r2SCAN+rVV10 predicts that TaRuS4 in Pmn2_1, No. 31 has a net magnetic moment of the monolayer of 0.82 μB per formula unit, a layer height h from lowest to highest nucleus of 3.30 Å, a lattice strain on going from bulk to free-standing monolayer of -0.4 %, a bulk interlayer spacing of 5.90 Å and a distance of closest approach between atoms of different layers of 3.43 Å.